DFT (LDA) gives neutral B_i in Sc-Co-Al compound Sc2Co3Al (R-3m, rhombohedral) (24-atom host supercell, chemical potentials taken from the elemental phases) (remark: doubtful: it includes the strain energy of another functional's geometry) a ΔEf of -0.3 eV. SevenNet-l3i5 (machine-learned potential) gives a neutral Ge-on-Si antisite (site 4 of 5) in GeSi11 (P31m) (36-atom cell, Si-rich) a ΔEf of -0.3 eV. rMS-RPBEl gives neutral V_Zr in Zr-Pd-Cu compound Zr2Pd9Cu (P4/mmm, tetragonal) (24-atom host supercell, chemical potentials taken from the elemental phases) (remark: doubtful: it includes the strain energy of another functional's geometry) a ΔEf of 5.4 eV. DFT (r2SCAN) predicts that neutral V_Mo in Sc2Mo3O12 (scandium molybdenum oxide) (Pbcn, orthorhombic) (4c position, (x, y, z) = (0, 0.98, 0.25), molybdenum-rich environment) has a ΔEf of 12.2 eV. DFT (r2SCAN) predicts that neutral V_Sb in Sb2O3 (Pccn, orthorhombic) (Sb-rich growth conditions) has a ΔEf of 4.6 eV. DFT (r2SCAN) gives neutral V_Ge (site 7 of 7) in Sn2Si5Ge7 (P1, triclinic) (28-atom host supercell, chemical potentials taken from the elemental phases) a ΔEf of 2.4 eV. DFT (r2SCAN) predicts that neutral V_W (next to 1 Mo and 7 W) in W-Mo compound W4Mo3 (R3m, rhombohedral) (Mo-rich limit, 28-atom supercell) has a ΔEf of 3.7 eV. hybrid DFT (HSE06) gives a neutral Ga-on-Ti antisite in TiPt2Ga (Pmmn) (32-atom cell, from the pure elements) (remark: doubtful: it includes the strain energy of another functional's geometry) a ΔEf of 1.6 eV. rev-vdW-DF2 predicts that neutral Y_Cu in Y2Ni4CuP3 (yttrium nickel copper phosphide) (P-4m2, tetragonal) (40-atom host supercell, chemical potentials taken from the elemental phases) (remark: doubtful: it includes the strain energy of another functional's geometry) has a ΔEf of 1.2 eV. r2SCAN+rVV10 predicts that neutral V_Se in PdSe (palladium selenide) (P4_2/m, tetragonal) (Se-rich growth conditions) has a ΔEf of 3.1 eV. DFT (r2SCAN) predicts that neutral V_O in Cu3Mo2O9 (copper molybdenum oxide) (P-1, triclinic) (O-rich growth conditions) has a ΔEf of 2.4 eV. DFT-PBEsol gives neutral V_Pd in Mg-Zr-Pd compound MgZrPd2 (P4/mmm, tetragonal) (32-atom host supercell, chemical potentials taken from the elemental phases) a ΔEf of 1.8 eV.